According to r²SCAN, Sc4CoRh2Au (space group R-3m) has a principal EFG component Vzz at the Co site of 0.63 ×10²¹ V/m², an asymmetry parameter of the electric field gradient at Co of 0.00, a magnitude of CQ(Co) of 6.44 MHz, a highest zero-field quadrupole resonance frequency of the Co nuclei of 1.38 MHz, a principal EFG component Vzz at the Rh site of 0.55 ×10²¹ V/m² and an asymmetry parameter of the electric field gradient at Rh of 0.00.

According to r²SCAN, Nb₄TaHf (space group C2/m, monoclinic) has a principal EFG component Vzz at the Hf site of -4.86 ×10²¹ V/m², an asymmetry parameter of the electric field gradient at Hf of 0.81, a magnitude of CQ(Hf) of 396 MHz, a highest zero-field quadrupole resonance frequency of the Hf nuclei of 79.0 MHz, a principal EFG component Vzz at the Ta site of 3.53 ×10²¹ V/m² and an asymmetry parameter of the electric field gradient at Ta of 0.74.

At the r²SCAN level, Au₅PtLi₂ (space group I4/mmm, tetragonal) shows a principal EFG component Vzz at the Li site of -0.06 ×10²¹ V/m², a magnitude of CQ(Li) of 0.061 MHz and a highest zero-field quadrupole resonance frequency of the Li nuclei of 0.030 MHz.

According to r²SCAN, Ag₄Y₃Si₄ (space group Immm, orthorhombic) has a principal EFG component Vzz at the Ag site of -3.83 ×10²¹ V/m² and an asymmetry parameter of the electric field gradient at Ag of 0.26.

According to r²SCAN, Sn₅Ir₄Ba₂ (space group Cmcm, orthorhombic) has a principal EFG component Vzz at the Ba site of 11.8 ×10²¹ V/m², an asymmetry parameter of the electric field gradient at Ba of 0.20, a magnitude of CQ(Ba) of 67.2 MHz and a highest zero-field quadrupole resonance frequency of the Ba nuclei of 33.8 MHz.

According to r²SCAN, IrBiCaO₆ (space group P-31c, trigonal) has a principal EFG component Vzz at the O site of 8.79 ×10²¹ V/m², an asymmetry parameter of the electric field gradient at O of 0.42, a magnitude of CQ(O) of 5.44 MHz and a highest zero-field quadrupole resonance frequency of the O nuclei of 1.58 MHz.

According to r²SCAN, Pt₉Fe₂W (space group P4/mmm, tetragonal) has a principal EFG component Vzz at the W site of 2.92 ×10²¹ V/m², a principal EFG component Vzz at the Fe site of 3.52 ×10²¹ V/m² and an asymmetry parameter of the electric field gradient at Fe of 0.06.

According to r²SCAN, Al₂ZnMg₈ (space group Immm, orthorhombic) has a principal EFG component Vzz at the Zn site of -1.93 ×10²¹ V/m², an asymmetry parameter of the electric field gradient at Zn of 0.25, a magnitude of CQ(Zn) of 5.70 MHz, a highest zero-field quadrupole resonance frequency of the Zn nuclei of 1.69 MHz, a principal EFG component Vzz at the Al site of -0.47 ×10²¹ V/m² and an asymmetry parameter of the electric field gradient at Al of 0.78.

At the r²SCAN level, Sr4AuIn (space group C2/c) shows a principal EFG component Vzz at the In site of 10.5 ×10²¹ V/m², an asymmetry parameter of the electric field gradient at In of 0.21, a magnitude of CQ(In) of 196 MHz and a highest zero-field quadrupole resonance frequency of the In nuclei of 32.5 MHz.

At the r²SCAN+rVV10 level, In5Bi2 (space group C2/m) shows a principal EFG component Vzz at the Bi site of 7.03 ×10²¹ V/m², an asymmetry parameter of the electric field gradient at Bi of 0.18, a magnitude of CQ(Bi) of 71.7 MHz and a highest zero-field quadrupole resonance frequency of the Bi nuclei of 11.9 MHz.

According to r²SCAN+rVV10, ZrLiKCl₆ (space group P-31c, trigonal) has a principal EFG component Vzz at the K site of -0.58 ×10²¹ V/m², an asymmetry parameter of the electric field gradient at K of 0.00, a magnitude of CQ(K) of 0.846 MHz, a highest zero-field quadrupole resonance frequency of the K nuclei of 0.423 MHz, a principal EFG component Vzz at the Li site of -0.007 ×10²¹ V/m² and an asymmetry parameter of the electric field gradient at Li of 0.00.

At the r²SCAN+rVV10 level, ReNaKCl₆ (space group P-31c, trigonal) shows a principal EFG component Vzz at the Cl site of 15.3 ×10²¹ V/m², an asymmetry parameter of the electric field gradient at Cl of 0.13, a magnitude of CQ(Cl) of 30.1 MHz and a highest zero-field quadrupole resonance frequency of the Cl nuclei of 15.1 MHz.

According to r²SCAN, Ca8InAl2 (space group Immm) has a principal EFG component Vzz at the In site of 3.60 ×10²¹ V/m², an asymmetry parameter of the electric field gradient at In of 0.59, a magnitude of CQ(In) of 67.3 MHz, a highest zero-field quadrupole resonance frequency of the In nuclei of 10.9 MHz, a principal EFG component Vzz at the Al site of 1.02 ×10²¹ V/m² and an asymmetry parameter of the electric field gradient at Al of 0.99.

According to r²SCAN, Ag₆S₂F₃ (space group P-1, triclinic) has a principal EFG component Vzz at the S site of 3.83 ×10²¹ V/m², an asymmetry parameter of the electric field gradient at S of 0.93, a magnitude of CQ(S) of 6.42 MHz and a highest zero-field quadrupole resonance frequency of the S nuclei of 3.64 MHz.

At the r²SCAN level, SrAs₃F₁₅ (space group P2₁2₁2₁, orthorhombic) shows a principal EFG component Vzz at the Sr site of -1.40 ×10²¹ V/m², an asymmetry parameter of the electric field gradient at Sr of 0.75, a magnitude of CQ(Sr) of 10.3 MHz and a highest zero-field quadrupole resonance frequency of the Sr nuclei of 1.64 MHz.

According to r²SCAN, AuAgHf₂ (space group P4mm, tetragonal) has a principal EFG component Vzz at the Ag site of -4.68 ×10²¹ V/m² and an asymmetry parameter of the electric field gradient at Ag of 0.00.

At the r²SCAN level, Ga₃Ba₂Ge (space group Fmmm, orthorhombic) shows a principal EFG component Vzz at the Ge site of -4.81 ×10²¹ V/m², an asymmetry parameter of the electric field gradient at Ge of 0.25, a magnitude of CQ(Ge) of 22.8 MHz and a highest zero-field quadrupole resonance frequency of the Ge nuclei of 3.78 MHz.

According to r²SCAN+rVV10, C₂₂H₁₆Cl₂N₆O₄ (space group P-1, triclinic) has a principal EFG component Vzz at the Cl site of 36.6 ×10²¹ V/m², an asymmetry parameter of the electric field gradient at Cl of 0.14, a magnitude of CQ(Cl) of 72.4 MHz and a highest zero-field quadrupole resonance frequency of the Cl nuclei of 36.3 MHz.

At the r²SCAN level, CuIrLaCa (space group Amm2, orthorhombic) shows a principal EFG component Vzz at the Ca site of -1.72 ×10²¹ V/m², an asymmetry parameter of the electric field gradient at Ca of 0.29, a magnitude of CQ(Ca) of 1.70 MHz, a highest zero-field quadrupole resonance frequency of the Ca nuclei of 0.361 MHz and an asymmetry parameter of the electric field gradient at La of 0.93.

According to r²SCAN, taaffeite (Al₈BeMg₃O₁₆) has a principal EFG component Vzz at the Be site of -0.32 ×10²¹ V/m², an asymmetry parameter of the electric field gradient at Be of 0.00, a magnitude of CQ(Be) of 0.405 MHz and a highest zero-field quadrupole resonance frequency of the Be nuclei of 0.202 MHz.

According to r²SCAN+rVV10, GaInZnTe₂Se₂ (space group P1, triclinic) has a principal EFG component Vzz at the Zn site of -0.80 ×10²¹ V/m², an asymmetry parameter of the electric field gradient at Zn of 0.48, a magnitude of CQ(Zn) of 2.37 MHz, a highest zero-field quadrupole resonance frequency of the Zn nuclei of 0.683 MHz, a principal EFG component Vzz at the In site of 0.73 ×10²¹ V/m² and an asymmetry parameter of the electric field gradient at In of 0.55.

According to r²SCAN, Ho2SiO5 (space group P21/c) has a principal EFG component Vzz at the Si site of 2.92 ×10²¹ V/m² and an asymmetry parameter of the electric field gradient at Si of 0.83.

At the r²SCAN level, V4C2SbS (space group P-6m2) shows a principal EFG component Vzz at the S site of 1.68 ×10²¹ V/m², an asymmetry parameter of the electric field gradient at S of 0.00, a magnitude of CQ(S) of 2.82 MHz and a highest zero-field quadrupole resonance frequency of the S nuclei of 1.41 MHz.

According to r²SCAN, Al₄NiBa (space group Cmcm, orthorhombic) has a principal EFG component Vzz at the Ba site of 6.96 ×10²¹ V/m², an asymmetry parameter of the electric field gradient at Ba of 0.60, a magnitude of CQ(Ba) of 39.7 MHz, a highest zero-field quadrupole resonance frequency of the Ba nuclei of 21.0 MHz, a principal EFG component Vzz at the Ni site of -1.17 ×10²¹ V/m² and an asymmetry parameter of the electric field gradient at Ni of 0.20.